Computed values

HSEsol gives Ni$_{5}$SiAs (space group No. 123) a unit cell volume of 78.17 Å³, a number of atoms in the cell of 7 and a volume per atom of 11.17 Å³.
r2SCAN meta-GGA predicts that CuTlSe2 (space group P-4m2) has a unit-cell volume (4 atoms) of 103.0 Å³.
MACE-MPA-0 (machine-learned potential) gives Hg$_{2}$ScSbO$_{6}$ (space group No. 225) a unit cell volume of 531.6 Å³, a number of formula units Z of 4 and a volume per atom of 13.29 Å³.
DFT (PBEsol) gives KSbF6 (space group Fm-3m) a volume of the unit cell of 740.9 Å³ and a number of atoms in the cell of 32.
r2SCAN meta-GGA gives BaNd2PdO5 (space group P4/mbm, no. 127) a cell volume of 270.7 Å³, a number of formula units Z of 2 and a volume per atom of 15.04 Å³.
CHGNet 0.3.0 (machine-learned potential) gives FeSc$_{2}$SrO$_{6}$ (space group No. 148) a cell volume V (hexagonal axes, 30 atoms) of 404.3 Å³ and a volume per atom of 13.48 Å³.
r2SCAN+SOC gives Ti$_{3}$SiB (space group No. 63) a conventional cell volume (Z = 4) of 283.4 Å³.
BEEF-vdW predicts that Au$_{6}$MnTi (space group No. 123) has a unit cell volume (8 atoms) of 145.8 Å³.